1. H₄SSm₂ (R-3m): r²SCAN (remark: 4f levels left out) energy above hull 0.0 meV/atom, density 6.21 g/cm³
2. CrLi₄O₁₂W₃ (P1): r²SCAN+U energy above hull 35 meV/atom, density 6.80 g/cm³
3. Cu₂F₈Mg (P2₁/c): r²SCAN energy above hull 103 meV/atom, cohesive energy 3.66 eV/atom, density 3.85 g/cm³
4. AgF₆V (R-3m): r²SCAN energy above hull 24 meV/atom, cohesive energy 4.13 eV/atom, density 4.54 g/cm³
5. MgS₂ (Pa-3): r²SCAN energy above hull 5 meV/atom, cohesive energy 3.65 eV/atom, density 2.58 g/cm³
6. CoCuO₂ delafossite: r²SCAN+U (remark: One compound that might be among its lowest competing phases, Cu5Co19O32 (structure by analogy, space group R3m, with 56 atoms in its primitive cell), went uncalculated, so the energy above the hull may be too low) energy above hull 0.0 meV/atom
7. AlGaTe₄Zn (I-4): r²SCAN+rVV10 energy above hull 1 meV/atom, cohesive energy 3.14 eV/atom, density 5.27 g/cm³, formation energy with spin-orbit coupling -0.489 eV/atom
8. Cs2PbBr3Cl (Immm): r²SCAN+rVV10 energy above hull 27 meV/atom, cohesive energy 3.20 eV/atom, density 4.22 g/cm³, formation energy with spin-orbit coupling -1.669 eV/atom
9. Sr2ZrO4 (Pbam): r²SCAN energy above hull 30 meV/atom, cohesive energy 6.34 eV/atom, density 5.23 g/cm³
10. Cr₂K₃Te₆U (C2/m): r²SCAN+rVV10 energy above hull 29 meV/atom, cohesive energy 3.53 eV/atom, density 5.37 g/cm³, formation energy with spin-orbit coupling -0.918 eV/atom
11. CrO₈P₂Sr (P-1): r²SCAN+U energy above hull 113 meV/atom, density 3.61 g/cm³
12. Be₂H₆Ra (C2/c): r²SCAN energy above hull 0.0 meV/atom, cohesive energy 2.88 eV/atom, density 4.16 g/cm³, formation energy with spin-orbit coupling -0.313 eV/atom